{"formula": "Sr3Y2Ge3O12 garnet", "xc": "r2SCAN with independent particles and HSE06's gap", "Abbe coefficient": 51.7, "variation of the optical absorption onset with polarisation [eV]": 0.00, "high-frequency dielectric constant ε∞ in the independent-particle approximation": 3.18, "theoretical maximum solar cell efficiency for a film 500 nm thick [%]": 0.0, "α at λ = 589 nm [per μm]": 0.00}